DFT results

SrMgAgSn2 (space group I-4m2)
functional: r²SCAN
E_f: -0.47 eV atom⁻¹

monoclinic Ni2SrTe3O8Cl2 (space group P21/c)
functional: r²SCAN+U+rVV10
distance to the convex hull: 0.0 meV atom⁻¹
crystal density: 4.88 g/cm^3
E_form (SOC): -1.513 eV atom⁻¹

hexagonal indium(II) sulfide (space group P-6m2)
functional: r²SCAN and r²SCAN+rVV10
ωLO,max: 316 cm-1

hexagonal Ga4Cu6La (space group P-6m2)
functional: r²SCAN
mean net atomic charge of La from Bader analysis: 1.48 e
mean net atomic charge of Cu from Bader analysis: -0.21 e
mean net atomic charge of Ga from Bader analysis: -0.06 e

rhombohedral Ti2Se3 (space group R-3c), +0.5% isotropic strain within the (0001) plane
functional: r²SCAN
remark: without LO-TO splitting
ω_max(Γ): 318 cm-1

trigonal bismuth oxysulphide (space group P-3m1), electrons in the conduction band
functional: HSE06 + SOC
peak relaxation-time-normalized power factor at 300 K: 27 ×10¹⁰ W/(m K² s)
peak relaxation-time-normalized power factor at 600 K: 79 ×10¹⁰ W/(m K² s)
peak relaxation-time-normalized power factor at 900 K: 130 ×10¹⁰ W/(m K² s)

rhombohedral InScSeS (space group R3m)
functional: r²SCAN
magnitude of CQ(In): 72.7 MHz
highest pure quadrupole resonance frequency of indium: 12.1 MHz
Vzz(Se): 4.88 ×10²¹ V/m²
asymmetry parameter η of the Se EFG tensor: 0.00
Vzz(S): 1.04 ×10²¹ V/m²
asymmetry parameter η of the S EFG tensor: 0.00

VCoRuIr (space group Pmmm)
functional: r²SCAN
unscreened plasma energy of the conduction electrons: 4.74 eV
smallest principal Drude plasma energy ħω_p: 4.35 eV
lowest plasmon energy: 12.55 eV
plasmonic figure of merit −ε′/ε″ at 633 nm: 0.14
solar absorptance of an opaque sample: 29 %
T_lum (film thickness 10 nm): 8 %